r2SCAN meta-GGA gives AcMnGe (space group Pnma) a unit cell volume (Z = 4) of 306.5 Å³ and a volume per atom of 25.54 Å³.
DFT (PBEsol) gives AgAu (space group P3m1, No. 156) a unit cell volume (Z = 2) of 67.32 Å³ and a volume per atom of 16.83 Å³.
r2SCAN+rVV10 gives SnTeS4 (space group C2/m) a unit cell volume of 287.9 Å³, a number of formula units Z of 2 and a volume per atom of 23.99 Å³.
MEAM (force field) predicts that Mn<sub>6</sub>Fe<sub>6</sub>Co<sub>2</sub>Ni (space group Cm, No. 8) has a unit cell volume (30 atoms) of 355.8 Å³ and a volume per atom of 11.86 Å³.
r2SCAN meta-GGA gives Ga10N8AsP (space group C222) a unit cell volume of 523.9 Å³, a number of formula units Z of 2 and a volume per atom of 13.10 Å³.
DFT-LDA gives ZrHfS<sub>4</sub> (space group Pmmn, No. 59) a unit cell volume of 233.6 Å³, a number of formula units Z of 2 and a volume per atom of 19.47 Å³.
HSE06 hybrid DFT gives rutile titania a unit cell volume of 61.91 Å³ and a number of formula units Z of 2.
PET-OMat-S (machine-learned potential) predicts that RbNaCuP (space group P2<sub>1</sub>/m, No. 11) has a unit cell volume of 214.2 Å³ and a number of atoms in the cell of 8.
PET-MAD-S 1.6 (machine-learned potential) predicts that antifluorite magnesium silicide has a unit cell volume (12 atoms) of 253.7 Å³ and a volume per atom of 21.14 Å³.
r2SCAN+D3 predicts that antifluorite Li2S (space group Fm-3m) has a unit cell volume of 178.6 Å³ and a number of atoms in the cell of 12.
r2SCAN meta-GGA gives ordered ScTe<sub>0.5</sub>Se<sub>0.5</sub> (space group R3m, No. 160) a unit cell volume (hexagonal axes, 12 atoms) of 272.0 Å³ and a volume per atom of 22.67 Å³.
PET-OMAD-S (machine-learned potential) gives In<sub>2</sub>GaAlP<sub>4</sub> (space group P-4m2, No. 115) a unit cell volume (8 atoms) of 181.8 Å³.
HSE06 hybrid DFT gives In<sub>2</sub>Ga<sub>2</sub>PAs<sub>3</sub> (space group P3m1, No. 156) a unit cell volume of 200.0 Å³ and a number of formula units Z of 1.
SG4 gives Ca<sub>2</sub>Cu<sub>3</sub>InSn<sub>4</sub> (space group P-4m2, No. 115) a unit cell volume of 219.6 Å³, a number of formula units Z of 1 and a volume per atom of 21.96 Å³.
r2SCAN meta-GGA predicts that Sr<sub>2</sub>Ag<sub>2</sub>PSb (space group Amm2, No. 38) has a unit cell volume (12 atoms) of 312.8 Å³.
RPBE gives Mo2Ru3 (space group R-3m) a unit cell volume (hexagonal axes, Z = 3) of 223.7 Å³.
r2SCAN+rVV10 predicts that ScZr3O (space group Pm-3m) has a unit cell volume of 93.40 Å³, a number of atoms in the cell of 5 and a volume per atom of 18.68 Å³.
TM gives MgY<sub>2</sub>ScN (space group P4/mmm, No. 123) a unit cell volume of 106.8 Å³ and a number of formula units Z of 1.
PET-OMAD-S (machine-learned potential) gives FeB-type HfSi (space group Pnma) a unit cell volume (Z = 4) of 133.8 Å³.
r2SCAN meta-GGA predicts that sodium tetrafluoroantimonate (space group R-3m, No. 166) has a unit cell volume (hexagonal axes, Z = 3) of 252.7 Å³.
HSE06 hybrid DFT gives BaSm<sub>3</sub>Fe<sub>4</sub>O<sub>11</sub> (space group Pm, No. 6) a unit cell volume of 236.2 Å³ and a number of atoms in the cell of 19.
r2SCAN meta-GGA gives RbAgC<sub>2</sub> (space group P4<sub>2</sub>/mmc, No. 131) a unit cell volume of 215.4 Å³ and a number of formula units Z of 2.
r2SCAN+U+rVV10 predicts that NiCoSnO5 (space group Cc) has a unit cell volume (32 atoms) of 340.2 Å³ and a volume per atom of 10.63 Å³.
DFT (PBEsol) predicts that CaSn<sub>2</sub>O<sub>5</sub> (space group C2/c, No. 15) has a unit cell volume (32 atoms) of 447.6 Å³.
SevenNet-l3i5 (machine-learned potential) gives Cd<sub>2</sub>Mg<sub>2</sub>S<sub>3</sub>Se (space group Cm, No. 8) a unit cell volume of 410.0 Å³ and a number of formula units Z of 2.
r2SCAN meta-GGA gives MnNiSi (space group Pnma) a unit cell volume (Z = 4) of 143.6 Å³.
SevenNet-l3i5 (machine-learned potential) predicts that TaSbO<sub>5</sub> (space group I4mm, No. 107) has a unit cell volume (Z = 2) of 264.6 Å³.
r2SCAN meta-GGA gives zinc-blende cadmium selenide (space group F-43m, No. 216) a unit cell volume (Z = 4) of 230.3 Å³ and a volume per atom of 28.79 Å³.
DFT (PBEsol) predicts that Ag<sub>8</sub>Sn (space group I4/mmm, No. 139) has a unit cell volume (18 atoms) of 311.4 Å³.
vdW-DF3-opt2 predicts that SrS3 (space group Aea2) has a unit cell volume of 388.6 Å³ and a number of atoms in the cell of 16.
DFT (PBEsol) gives LaAuAlGa<sub>2</sub> (space group Imm2, No. 44) a unit cell volume (Z = 2) of 200.8 Å³.
DFT (PBEsol) gives Pt5Au (space group P-62m) a unit cell volume of 92.58 Å³, a number of formula units Z of 1 and a volume per atom of 15.43 Å³.